DFT results

[G0W0@r2SCAN (with r2SCAN's spin-orbit coupling added)] perovskite lanthanum scandium oxide: calculated least direct gap by G0W0 with spin-orbit coupling = 6.97 eV, calculated excess of the least direct gap over the band gap by G0W0 with spin-orbit coupling = 0.00 eV